Computed values

At the HSE06+D3 level, Be2PoTe (I-42d) shows a M_tot of 0.00 μB per formula unit.
According to r2SCANh, intermetallic TaOsZnAl (#216) has a M_tot of 0.00 μB per formula unit.
According to r2SCAN+rVV10, CsEuAg2Te4 (cesium europium silver telluride) (#99) has a M_tot of 6.68 μB per formula unit.
According to HSE06+D3, Cd2NF (#122) has a M_tot of 0.00 μB per formula unit.